When hexagonal ScFe6Si6 (scandium iron silicide) (P6/mmm) is calculated with DFT (r2SCAN), the unscreened plasma frequency is 2.06 eV, the root mean square (RMS) electron velocity on the Fermi surface is 2.37 ×10⁵ m/s, the bulk resistivity × electron mean free path is 29.4 ×10⁻¹⁶ Ω m², the lowest plasma frequency ωp is 1.71 eV, the ħω_p (max) is 2.22 eV and the ρ0λ along the best axis is 26.6 ×10⁻¹⁶ Ω m².

We ran r2SCAN+U on trigonal Sr3Mn2WO9 (strontium manganese tungsten oxide) (P-3m1) and found that its unscreened plasma frequency is 0.79 eV, its root mean square (RMS) electron velocity on the Fermi surface is 3.45 ×10⁵ m/s, its lowest plasma frequency ωp is 0.49 eV and its ħω_p (max) is 0.90 eV.

We ran DFT (r2SCAN) on Y8As4P3S (R-3m) and found that its unscreened plasma frequency is 3.04 eV, its root mean square (RMS) electron velocity on the Fermi surface is 7.72 ×10⁵ m/s and its bulk resistivity × electron mean free path is 41.4 ×10⁻¹⁶ Ω m².

We ran DFT (r2SCAN) on tetragonal intermetallic VFeZn (I4mm) and found that its unscreened plasma frequency is 3.39 eV, its root mean square (RMS) electron velocity on the Fermi surface is 2.89 ×10⁵ m/s, its bulk resistivity × electron mean free path is 13.7 ×10⁻¹⁶ Ω m², its lowest plasma frequency ωp is 2.59 eV, its ħω_p (max) is 3.73 eV and its ρ0λ along the best axis is 11.9 ×10⁻¹⁶ Ω m².

We ran r2SCAN+U on cubic Bi4Mn6O19 (bismuth manganese oxide) (I23) and found that its unscreened plasma frequency is 0.60 eV, its root mean square (RMS) electron velocity on the Fermi surface is 0.63 ×10⁵ m/s, its bulk resistivity × electron mean free path is 90.7 ×10⁻¹⁶ Ω m² and its degree of transport spin polarisation is 100 %.

We ran DFT (r2SCAN) on orthorhombic intermetallic Pd5Cu6Au (Cmmm) and found that its unscreened plasma frequency is 5.84 eV, its root mean square (RMS) electron velocity on the Fermi surface is 8.83 ×10⁵ m/s, its bulk resistivity × electron mean free path is 13.0 ×10⁻¹⁶ Ω m², its lowest plasma frequency ωp is 5.74 eV, its ħω_p (max) is 5.93 eV and its ρ0λ along the best axis is 12.8 ×10⁻¹⁶ Ω m².

We ran DFT (r2SCAN) on orthorhombic Sc6Ir5Ge (scandium iridium germanide) (Immm) and found that its unscreened plasma frequency is 3.66 eV, its root mean square (RMS) electron velocity on the Fermi surface is 5.81 ×10⁵ m/s, its bulk resistivity × electron mean free path is 22.7 ×10⁻¹⁶ Ω m², its lowest plasma frequency ωp is 3.46 eV, its ħω_p (max) is 3.79 eV and its ρ0λ along the best axis is 21.7 ×10⁻¹⁶ Ω m².

We ran DFT (r2SCAN) on tetragonal Ba5Pt2Ge (barium platinum germanide) (I4/mcm) and found that its unscreened plasma frequency is 1.64 eV, its root mean square (RMS) electron velocity on the Fermi surface is 2.25 ×10⁵ m/s, its bulk resistivity × electron mean free path is 45.3 ×10⁻¹⁶ Ω m², its lowest plasma frequency ωp is 1.22 eV, its ħω_p (max) is 1.81 eV and its ρ0λ along the best axis is 37.1 ×10⁻¹⁶ Ω m².

We ran DFT (r2SCAN) on tetragonal Ta4BAs (P4/mcc) and found that its unscreened plasma frequency is 3.63 eV, its root mean square (RMS) electron velocity on the Fermi surface is 4.76 ×10⁵ m/s, its bulk resistivity × electron mean free path is 19.3 ×10⁻¹⁶ Ω m², its lowest plasma frequency ωp is 3.37 eV, its ħω_p (max) is 4.11 eV and its ρ0λ along the best axis is 16.3 ×10⁻¹⁶ Ω m².

We ran DFT (r2SCAN) on BaNiRhP2 (I-4m2) and found that its unscreened plasma frequency is 4.52 eV, its root mean square (RMS) electron velocity on the Fermi surface is 4.46 ×10⁵ m/s, its bulk resistivity × electron mean free path is 11.8 ×10⁻¹⁶ Ω m², its lowest plasma frequency ωp is 3.07 eV, its ħω_p (max) is 5.09 eV and its ρ0λ along the best axis is 9.11 ×10⁻¹⁶ Ω m².

When tetragonal intermetallic Ca5Pt3 (I4/mcm) is calculated with DFT (r2SCAN), the unscreened plasma frequency is 2.44 eV, the root mean square (RMS) electron velocity on the Fermi surface is 3.89 ×10⁵ m/s, the bulk resistivity × electron mean free path is 34.3 ×10⁻¹⁶ Ω m², the lowest plasma frequency ωp is 2.37 eV, the ħω_p (max) is 2.57 eV and the ρ0λ along the best axis is 29.7 ×10⁻¹⁶ Ω m².

We ran DFT (r2SCAN) on orthorhombic intermetallic LaY2Ru (Pnma) and found that its unscreened plasma frequency is 1.94 eV, its root mean square (RMS) electron velocity on the Fermi surface is 2.12 ×10⁵ m/s, its bulk resistivity × electron mean free path is 30.1 ×10⁻¹⁶ Ω m², its lowest plasma frequency ωp is 1.74 eV, its ħω_p (max) is 2.17 eV and its ρ0λ along the best axis is 25.9 ×10⁻¹⁶ Ω m².

When KPd2P2 (C2/m) is calculated with DFT (r2SCAN), the unscreened plasma frequency is 3.47 eV, the root mean square (RMS) electron velocity on the Fermi surface is 6.09 ×10⁵ m/s, the bulk resistivity × electron mean free path is 27.1 ×10⁻¹⁶ Ω m², the lowest plasma frequency ωp is 0.51 eV, the ħω_p (max) is 4.75 eV and the ρ0λ along the best axis is 14.9 ×10⁻¹⁶ Ω m².

We ran DFT (r2SCAN) on tetragonal intermetallic La2YMgCo (P4/mmm) and found that its unscreened plasma frequency is 3.46 eV, its root mean square (RMS) electron velocity on the Fermi surface is 3.07 ×10⁵ m/s, its bulk resistivity × electron mean free path is 14.0 ×10⁻¹⁶ Ω m², its lowest plasma frequency ωp is 3.43 eV, its ħω_p (max) is 3.47 eV and its ρ0λ along the best axis is 13.8 ×10⁻¹⁶ Ω m².

We ran r2SCAN+rVV10 on cubic Ga4Bi3As (gallium bismuth arsenide) (P-43m) and found that its unscreened plasma frequency is 0.60 eV, its root mean square (RMS) electron velocity on the Fermi surface is 3.60 ×10⁵ m/s and its bulk resistivity × electron mean free path is 544 ×10⁻¹⁶ Ω m².

We ran r2SCAN+rVV10 on Ba5AsI5 (C2/m) and found that its unscreened plasma frequency is 2.50 eV, its root mean square (RMS) electron velocity on the Fermi surface is 4.86 ×10⁵ m/s, its bulk resistivity × electron mean free path is 39.8 ×10⁻¹⁶ Ω m², its lowest plasma frequency ωp is 1.82 eV, its ħω_p (max) is 2.99 eV and its ρ0λ along the best axis is 28.9 ×10⁻¹⁶ Ω m².